NiCoFeF6 [P42nm]
functional: r2SCAN+U
field gradient Vzz (Ni): -2.29 ×10²¹ V/m²
field gradient's asymmetry (Ni): 0.05
quadrupole coupling size (Ni): 8.99 MHz
highest NQR line (Ni): 4.49 MHz
field gradient Vzz (Co): -9.71 ×10²¹ V/m²
field gradient's asymmetry (Co): 0.01